Q: What does ensemble Monte Carlo (on r2SCAN's valleys corrected by HSE06) give for chalcopyrite MgSiAs2 (I-42d) (bands: hse06, direction: fastest, kelvin: 300, field: 100, length: 50)?
A: The electron peak velocity v_peak is 1.15 10⁷ cm/s, the E-field to attain 90% of max. electron velocity is 31 kV/cm, the drop in electron drift velocity from its peak to its value at twice the peak field is 18 %, the electron v_d (100 kV/cm) is 0.92 10⁷ cm/s, the average energy per electron in an electric field of 100 kV/cm is 0.364 eV and the average electron velocity over the first 50 nm at 100 kV/cm is 1.65 10⁷ cm/s.

Task: estimate the ensemble Monte Carlo (on r2SCAN's valleys corrected by HSE06) result for ordered Cd0.75Zn0.25S (I-42m, #121) (bands: hse06, direction: fastest, kelvin: 300, field: 100, length: 50).
Answer: electron peak velocity v_peak 2.01 10⁷ cm/s, E-field to attain 90% of max. electron velocity 49 kV/cm, field E_peak of maximum electron drift velocity 63 kV/cm, drop in electron drift velocity from its peak to its value at twice the peak field 33 %, electron v_d (100 kV/cm) 1.58 10⁷ cm/s and average energy per electron in an electric field of 100 kV/cm 1.142 eV

Q: What does ensemble Monte Carlo (on r2SCAN's valleys corrected by HSE06) give for PbSi2O6 (P-31m, #162) (bands: hse06, direction: fastest, kelvin: 300, field: 100, length: 50)?
A: The electron peak velocity v_peak is 2.39 10⁷ cm/s, the E-field to attain 90% of max. electron velocity is 240 kV/cm, the drop in electron drift velocity from its peak to its value at twice the peak field is 11 %, the electron v_d (100 kV/cm) is 1.54 10⁷ cm/s, the average energy per electron in an electric field of 100 kV/cm is 0.070 eV and the average electron velocity over the first 50 nm at 100 kV/cm is 1.45 10⁷ cm/s.

Task: estimate the ensemble Monte Carlo (on r2SCAN's valleys corrected by HSE06, with an input set by hand) result for gallium phosphide (P63mc, #186) (bands: hse06, direction: fastest, kelvin: 300, field: 100, length: 50, screening: 0.0237) (remark: with an input chosen by hand).
Answer: electron peak velocity v_peak 1.16 10⁷ cm/s, E-field to attain 90% of max. electron velocity 63 kV/cm, drop in electron drift velocity from its peak to its value at twice the peak field 11 %, electron v_d (100 kV/cm) 1.15 10⁷ cm/s, average energy per electron in an electric field of 100 kV/cm 0.147 eV and average electron velocity over the first 50 nm at 100 kV/cm 1.26 10⁷ cm/s